[GGA-PBEsol] Cu2MgSc (Fm-3m, No. 225): formation energy = -0.20 eV per atom
[HSE06] Au3GaSe2Te2 (Cm, No. 8), 2 + 2 superlattice (remark: doubtful: it includes the strain energy of another functional's geometry): formation energy = -0.13 eV per atom
[r²SCAN] Al3MgSr2 (R-3m, No. 166): formation energy = -0.22 eV per atom
[HSE06] CdLi2SiTe4 (I-42m, No. 121): formation energy = -0.64 eV per atom
[MACE-MPA-0 (machine-learned potential)] Cl5Cs2ISn2 (Amm2, No. 38): formation energy = -1.50 eV per atom
[r²SCAN] CoSnGe (Pmc21): formation energy = 0.00 eV per atom
[GGA-PBEsol] Au3Fe2Ir4 (C2/m, No. 12): formation energy = 0.26 eV per atom
[r²SCAN] Np2Pd2In (P4/mbm): formation energy = -0.68 eV per atom